Calculated properties

Crystal	Space group	Theory	Volume of the unit cell (28 atoms) [Å³]	Volume per atom [Å³]
monoclinic mercury(I) tungstate	No. 15	DFT-HSE06	469.7	16.77